## cadmium manganese zirconium oxide CdMn2ZrO6 [R3]
r²SCAN results
mh* (harmonic average over directions): 0.637 m0
maximum spin magnetic moment on a single atom: 4.087 μ_B

## Ba2CdN2 [I4/mmm], +0.5% uniaxial strain along [110]
GLLB-SC results
remark: doubtful
mh* (harmonic average over directions): 0.901 m0

## C10H4Cl2N4Te4 [P21/c]
rVV10 results
mh* (harmonic average over directions): 1.504 m0

## La2MgSiO6 [R-3], (0001) biaxial strain, ε = -3.6%
PBEsol results
remark: doubtful
mh* (harmonic average over directions): 1.696 m0

## francium silver gold sulfide Fr4AgAu3S4 [C2/m]
PBEsol results
mh* (harmonic average over directions): 0.953 m0
G_VRH: 5.11 GPa
Hill Young's modulus EH: 13.30 GPa
highest zone-center phonon frequency of the computed cell: 338.0 cm⁻¹
ΔE_mix vs. Cmcm FrAgS and Cmcm FrAuS: -1.171 meV per atom
Poisson's ratio from the Hill-averaged bulk and shear moduli: 0.301

## Cd4Br5Cl3 [Pm]
rVV10 results
remark: doubtful
mh* (harmonic average over directions): 1.882 m0

## C6H18Cr2N12 [R-3], uniaxially strained by +0.8% along [1-100]
HSE06 results
remark: doubtful
mh* (harmonic average over directions): 6.312 m0

## C6H16Al2Cl4N2 [P-1]
LDA results
mh* (harmonic average over directions): 2.742 m0

## lutetium scandium vanadium oxide LuScV2O8 [I-4]
PBEsol results
remark: doubtful
mh* (harmonic average over directions): 1.876 m0

## Mg2Cd2Zn2Te5Se [Pm]
r²SCAN results
mh* (harmonic average over directions): 0.322 m0
highest zone-center phonon frequency of the computed cell: 279.3 cm⁻¹
ΔE_mix vs. R3m MgCdZnTe3 and R3m MgCdZnSe3: -9.770 meV per atom

## AuBa2O2I [R-3m]
PBEsol results
remark: doubtful
mh* (harmonic average over directions): 3.994 m0

## C6Br4O6Ru2 [C2/m], under +3.6% shear between [100] and [010]
r²SCAN+D3(BJ) results
remark: doubtful
mh* (harmonic average over directions): 5.395 m0

## Zn2CdMgSeS3 [Cm]
r²SCAN+D3(BJ)-ATM results
mh* (harmonic average over directions): 0.477 m0
ΔE_mix vs. I-42m MgCdZn2Se4 and I-42m MgCdZn2S4: 4.165 meV per atom

## Al7P5As2 [R3m]
mTASK results
mh* (harmonic average over directions): 0.470 m0

## hafnium zirconium tin sulfide HfZrSn2S8 [Cm]
vdW-DF3-opt1 results
mh* (harmonic average over directions): 0.814 m0
ΔE_mix vs. P3m1 ZrSnS4 and P3m1 HfSnS4: 0.205 meV per atom

## In2SSe2 [Cc]
PBEsol results
mh* (harmonic average over directions): 0.394 m0
G_VRH: 13.54 GPa
Hill Young's modulus EH: 34.09 GPa
Poisson's ratio from the Hill-averaged bulk and shear moduli: 0.259
longitudinal sound velocity vl (polycrystalline): 2.885 km/s